Computed values

AlGa$_{3}$Cu$_{4}$Se$_{8}$ (P1); r2SCAN; C$_{45}$ 0.0 GPa; C$_{46}$ 0.0 GPa; C$_{56}$ 0.0 GPa
ZnCd$_{2}$Se$_{3}$ (Imm2); r²SCAN+rVV10 and r²SCAN; C$_{11}$ 85.8 GPa; C$_{12}$ 34.5 GPa; C$_{13}$ 50.4 GPa; C$_{22}$ 90.1 GPa; C$_{23}$ 52.3 GPa; C$_{33}$ 73.8 GPa
MgPd5Zn4 (P4/mmm); r2SCAN; C$_{11}$ 220 GPa; C$_{12}$ 89.1 GPa; C$_{13}$ 131 GPa; C$_{33}$ 170 GPa; C$_{44}$ 82.2 GPa; C$_{66}$ 57.2 GPa
PdScSi$_{2}$ (Cmcm); r2SCAN; C$_{44}$ 59.9 GPa; C$_{55}$ 75.0 GPa; C$_{66}$ 56.7 GPa
MnP-type IrSi (Pnma); r2SCAN; C$_{11}$ 501 GPa; C$_{12}$ 161 GPa; C$_{13}$ 148 GPa; C$_{22}$ 221 GPa; C$_{23}$ 216 GPa; C$_{33}$ 412 GPa
PtMo$_{4}$Nb$_{5}$ (P4/mmm); r2SCAN; C$_{11}$ 360 GPa; C$_{12}$ 169 GPa; C$_{13}$ 148 GPa; C$_{33}$ 380 GPa; C$_{44}$ 52.1 GPa; C$_{66}$ 56.0 GPa
Cr$_{2}$PO$_{4}$Br (P2$_{1}$/c); r²SCAN+U; C$_{44}$ 28.1 GPa; C$_{55}$ 18.1 GPa; C$_{66}$ 36.2 GPa; C$_{15}$ -18.3 GPa; C$_{25}$ -7.5 GPa; C$_{35}$ -4.2 GPa
Mn3SiS2F6 (C2); r²SCAN+U; C$_{44}$ 38.8 GPa; C$_{55}$ 25.2 GPa; C$_{66}$ 27.2 GPa; C$_{15}$ 6.4 GPa; C$_{25}$ -3.7 GPa; C$_{35}$ 7.2 GPa
orthorhombic W$_{2}$C; r2SCAN; C$_{44}$ 168 GPa; C$_{55}$ 202 GPa; C$_{66}$ 214 GPa
MnPd4PtP (P4/mmm); r2SCAN; C$_{11}$ 253 GPa; C$_{12}$ 170 GPa; C$_{13}$ 128 GPa; C$_{33}$ 279 GPa; C$_{44}$ 61.2 GPa; C$_{66}$ 108 GPa
La8CoAl2 (C2/m); r2SCAN; C$_{46}$ 3.0 GPa
CsDy(C$_{2}$O$_{4}$)(SO$_{4}$)·H$_{2}$O (P2$_{1}$/c); r²SCAN+rVV10; C$_{11}$ 62.8 GPa; C$_{12}$ 24.3 GPa; C$_{13}$ 29.6 GPa; C$_{22}$ 92.9 GPa; C$_{23}$ 28.0 GPa; C$_{33}$ 61.5 GPa